First-principles data

Q: What does r²SCAN give for Ca3Ag2F8 in P2/m?
A: The unit-cell volume is 235.3 Å³ and the number of formula units Z is 1.